DFT results

1. Mg₃Pt₁₂Ta in P4/mmm, no. 123: DFT (r2SCAN) states at Fermi level with spin-orbit coupling 0.72 per eV per atom, cohesive energy with spin-orbit coupling 5.31 eV/atom
2. Au₄Ba₈Sr in C2/m, no. 12: DFT (r2SCAN) states at Fermi level with spin-orbit coupling 0.76 per eV per atom
3. AgAu2Sn2 in Immm: DFT (r2SCAN) states at Fermi level with spin-orbit coupling 0.38 per eV per atom
4. Ca₄FSn₂ in I4/mmm, no. 139: DFT (r2SCAN) states at Fermi level with spin-orbit coupling 0.60 per eV per atom
5. Cu₄IrZn in Cmmm, no. 65: DFT (r2SCAN) states at Fermi level with spin-orbit coupling 0.38 per eV per atom, cohesive energy with spin-orbit coupling 3.94 eV/atom
6. Hf₂Ir₃Yb in P4/mmm, no. 123: DFT (r2SCAN) states at Fermi level with spin-orbit coupling 1.11 per eV per atom
7. Au₂RhY in P4/mmm, no. 123: DFT (r2SCAN) states at Fermi level with spin-orbit coupling 0.14 per eV per atom
8. Am₂N₄P in Pnma, no. 62: DFT (r2SCAN) states at Fermi level with spin-orbit coupling 0.64 per eV per atom
9. Hf2WFe5B2 in P4/mbm: DFT (r2SCAN) states at Fermi level with spin-orbit coupling 0.09 per eV per atom, cohesive energy with spin-orbit coupling 5.75 eV/atom
10. La6FeBi2 in Fm-3m: r2SCAN+rVV10 states at Fermi level with spin-orbit coupling 0.59 per eV per atom
11. V3InSb5 in P6/mmm: r2SCAN+rVV10 states at Fermi level with spin-orbit coupling 0.51 per eV per atom
12. AuCu₃Y₄ in Pmm2, no. 25: DFT (r2SCAN) states at Fermi level with spin-orbit coupling 0.78 per eV per atom